Calculated properties

Q: What does r²SCAN+rVV10 give for K2Li2TiSe4 (space group I-42m)?
A: The cell volume (Z = 2) is 578.3 Å³ and the volume per atom is 32.13 Å³.

Task: estimate the PET-OMAD-S (machine-learned potential) result for Sn2Ge3C (space group Cm).
Answer: cell volume (12 atoms) 261.9 Å³

Task: estimate the OFR2 result for NbSn2 (space group I4/mcm).
Answer: cell volume 264.3 Å³ and number of formula units Z 4

Q: What does DFT-r2SCAN give for Sc2BiS (space group R-3m)?
A: The cell volume (hexagonal axes) is 263.3 Å³ and the number of formula units Z is 3.

Q: What does DFT-PBE give for B31 manganese monophosphide?
A: The cell volume is 95.56 Å³ and the number of formula units Z is 4.

Q: What does DFT-r2SCAN give for grumiplucite (HgBi2S4) (space group C2/m)?
A: The cell volume is 734.8 Å³ and the number of formula units Z is 4.

Task: estimate the DFT-PBEsol result for La3Al4 (space group Immm).
Answer: cell volume 374.5 Å³ and number of formula units Z 2

Q: What does MACE-MPA-0 (machine-learned potential) give for BaCaNb2O6 (space group Pmm2)?
A: The cell volume (10 atoms) is 137.7 Å³ and the volume per atom is 13.77 Å³.

Q: What does DFT-HSE06 give for ordered Rb0.8K0.2H (space group R-3m)?
A: The cell volume (hexagonal axes) is 791.1 Å³ and the number of atoms in the cell is 30.

Task: estimate the DFT-PBEsol result for PbSiGe2 (space group P-4m2).
Answer: cell volume 414.8 Å³, number of atoms in the cell 16 and volume per atom 25.93 Å³

Task: estimate the PET-MAD-S 1.6 (machine-learned potential) result for chalcopyrite AgInS2 (space group I-42d).
Answer: cell volume 393.9 Å³ and number of atoms in the cell 16

Q: What does r²SCAN+D4 give for Nb3SiTe6 (space group Pnma)?
A: The cell volume is 1057 Å³ and the number of atoms in the cell is 40.

Q: What does SevenNet-0 (machine-learned potential) give for HfFe2Al (space group Fm-3m)?
A: The cell volume (16 atoms) is 217.8 Å³.

Task: estimate the r²SCAN+U result for MgFeSnF6 (space group C2).
Answer: cell volume 254.7 Å³ and number of formula units Z 2

Q: What does LDA+U give for ordered BaMo0.5W0.5O4 (space group I-4)?
A: The cell volume (24 atoms) is 377.8 Å³.

Q: What does DFT-r2SCAN give for Cs2NaYCl6 (space group Fm-3m)?
A: The cell volume (Z = 4) is 1237 Å³.